{"compound": "NbP", "space_group": "P-6m2, no. 187", "method": "DFT-LDA", "volume of the unit cell (Z = 1) [Å³]": 31.07, "volume per atom [Å³]": 15.53}
{"compound": "Li4NbV2Mo5N12", "space_group": "P321, no. 150", "method": "DFT (r2SCAN)", "unit cell volume (24 atoms) [Å³]": 221.8}
{"compound": "RbO", "space_group": "Immm", "method": "DFT (PBEsol)", "cell volume V (8 atoms) [Å³]": 173.5}
{"compound": "Hf4Ni4TlInSb2", "space_group": "I-4", "method": "DFT (PBEsol)", "conventional cell volume [Å³]": 440.7, "number of atoms in the cell": 24}
{"compound": "MgZn3S2Se2", "space_group": "Cmm2, no. 35", "method": "MACE-MPA-0 (machine-learned potential)", "unit cell volume [Å³]": 363.5, "number of formula units Z": 2, "volume per atom [Å³]": 22.72}
{"compound": "cubic Sc2O3", "space_group": "Ia-3", "method": "DFT (PBEsol)", "unit cell volume [Å³]": 943.2, "number of formula units Z": 16}
{"compound": "PbSn4S5", "space_group": "I4", "method": "DFT (r2SCAN)", "unit cell volume [Å³]": 507.2, "number of atoms in the cell": 20, "volume per atom [Å³]": 25.36}
{"compound": "Ba4Al8O15", "space_group": "P6322, no. 182", "method": "r²SCANh", "volume of the unit cell [Å³]": 814.9, "number of formula units Z": 2}
{"compound": "NaLiSe", "space_group": "P4/nmm, no. 129", "method": "SCAN", "volume of the unit cell [Å³]": 119.4, "number of atoms in the cell": 6}
{"compound": "ZrTi3Sb2P2", "space_group": "P3m1, no. 156", "method": "r²SCAN+SOC", "cell volume [Å³]": 150.6, "number of atoms in the cell": 8, "volume per atom [Å³]": 18.83}
{"compound": "Heusler Co2MnTi", "space_group": "Fm-3m, no. 225", "method": "DFT (PBEsol)", "unit-cell volume [Å³]": 190.3, "number of formula units Z": 4}
{"compound": "Ba3SSe2", "space_group": "Immm", "method": "PET-OMat-S (machine-learned potential)", "conventional cell volume (Z = 2) [Å³]": 433.5}